First-principles data

According to r²SCAN, the (10-2) surface of Ca17CuMo5ReO36 (space group P1) has a surface energy of 0.9 J/m2.
According to r2SCAN+rVV10, the AsClTe (0001) surface (space group #160) (remark: may be polar) has a surface energy of 0.3 J/m2.
According to r²SCAN, the Pd4Y3 (14-50) surface (space group #148) (terminated by YPd over YPd2) has a surface energy of 1.2 J/m2.
According to r²SCAN, the (112) surface of SrPdIn3 (space group I4mm) has a surface energy of 0.7 J/m2.
At the r2SCAN+rVV10 level, the Ga2O6Sr3 (001) surface (space group #139) shows a surface energy of 0.9 J/m2.
At the r²SCAN level, the Ba2C3FLaO9 (001) surface (space group #11) (terminated by BaF over 2 O) shows a surface energy of 0.5 J/m2.
According to r²SCAN, the (110) surface of Tm2InSi2 (space group P4/mbm) has a surface energy of 1.1 J/m2.
According to r²SCAN, the Ba2CaO6Te (111) surface (space group #225) has a surface energy of 1.2 J/m2.